Calculated properties

[r2SCAN meta-GGA] Y2AsO2 (space group P-3m1, no. 164): total magnetic moment per formula unit = 0.00 μB
[r2SCAN-L] PuGe (space group Pnma, no. 62) (remark: another spin order may be lower): total magnetic moment per formula unit = 5.80 μB
[r2SCAN meta-GGA] Rb3AlP2 (space group Ibam, no. 72): total magnetic moment per formula unit = 0.00 μB
[r2SCAN+U] Na2MgMn4Cl13 (space group C2/m): total magnetic moment per formula unit = 19.0 μB
[r2SCAN meta-GGA] Ba2AgWO6 (space group C2/m): total magnetic moment per formula unit = 0.00 μB
[optB86b-vdW] BeRuNOF5 (space group P-1, no. 2): total magnetic moment per formula unit = 0.00 μB
[DFT (PBE)] YFe6Ga6 (space group Immm, no. 71): total magnetic moment per formula unit = 10.96 μB
[r2SCAN+rVV10] Sn2(BF4)F3 (space group Cc): total magnetic moment per formula unit = 0.00 μB
[r2SCANh] Sr7Ag7CuCd(AsO4)8 (space group Cm, no. 8): total magnetic moment per formula unit = 0.00 μB
[r2SCAN meta-GGA] IrRh5Ni3 (space group P31m, no. 157) (remark: another spin order may be lower): total magnetic moment per formula unit = 3.48 μB
[r2SCAN+rVV10] CeYH2Cl4 (space group P-6m2, no. 187): total magnetic moment per formula unit = 0.00 μB
[r2SCAN meta-GGA] Ti2AuSn (space group P4/mmm): total magnetic moment per formula unit = 0.00 μB
[HSE06 hybrid DFT] LiAgGa2S4 (space group I-4, no. 82): total magnetic moment per formula unit = 0.00 μB
[r2SCAN meta-GGA] LiSrNd3TiO8 (space group Cm) (remark: 4f moments left out): total magnetic moment per formula unit = 0.00 μB
[r2SCAN+rVV10] In2SbTe2 (space group R-3m, no. 166): total magnetic moment per formula unit = 0.00 μB
[PBEsol+SOC] GdCuGe (space group P63/mmc, no. 194) (remark: other calculations of this phase find no net moment): total magnetic moment per formula unit = 6.99 μB
[r2SCAN meta-GGA] Li3Cu2Be (space group P4/mmm, no. 123): total magnetic moment per formula unit = 0.00 μB
[r2SCAN meta-GGA] Ta2Cr3Si (space group P63/mmc, no. 194): total magnetic moment per formula unit = 0.00 μB
[r2SCAN meta-GGA] HfIr3B4 (space group P63/m, no. 176): total magnetic moment per formula unit = 0.00 μB
[HSE06+D3] Ga2Se3 (gallium(III) selenide) (space group P-3m1, no. 164): total magnetic moment per formula unit = 0.00 μB
[r2SCAN meta-GGA] HoCu4Be (space group P-6m2, no. 187) (remark: 4f moments left out): total magnetic moment per formula unit = 0.00 μB
[DFT-LDA] Co3Pd3Sn2 (space group R3m, no. 160) (remark: another spin order may be lower): total magnetic moment per formula unit = 3.58 μB
[r2SCAN meta-GGA] Mg3Al4Hf(HPO4)4(PO4)4·8H2O (space group P1, no. 1): total magnetic moment per formula unit = 0.00 μB
[r2SCAN meta-GGA] Sr2SnRuO6 (space group P4/mmm, no. 123) (remark: another spin order may be lower): total magnetic moment per formula unit = 2.06 μB
[r2SCAN meta-GGA] Ta3BC2 (space group Pmmn, no. 59): total magnetic moment per formula unit = 0.00 μB
[r2SCAN meta-GGA] diopside (CaMgSi2O6) (space group C2/c): total magnetic moment per formula unit = 0.00 μB
[r2SCAN+rVV10] CsLa8Au2Ge2As5Te2 (space group P-3m1): total magnetic moment per formula unit = 0.00 μB
[r2SCAN+U] FePO4 (iron phosphate) (space group Cmcm, no. 63): total magnetic moment per formula unit = 0.00 μB
[r2SCAN+rVV10] TiCuH (space group P4/nmm): total magnetic moment per formula unit = 0.00 μB
[HSE06 hybrid DFT] K2HgI4 (space group P-4m2, no. 115): total magnetic moment per formula unit = 0.00 μB
[DFT-LDA] D019 MoCo3: total magnetic moment per formula unit = 0.00 μB
[r2SCAN meta-GGA] Zr4TiCN4 (space group I4/m, no. 87): total magnetic moment per formula unit = 0.00 μB